Calculations on monoclinic Ba₃AgGa (C2/m) with r2SCAN yield an energy above the ground-state hull of 43 meV per atom, an energy of cohesion of 2.63 eV per atom, a total density of states (TDOS) at EF of 0.80 per eV per atom, a bare Sommerfeld coefficient of 9.45 mJ/(mol K²) and a crystallographic density Dx of 4.53 g/cm3. Calculations on tetragonal Ti₂PdIn (P4/mmm) with PBEsol+DMFT yield a Sommerfeld coefficient γ of 13.492 mJ/(mol K²).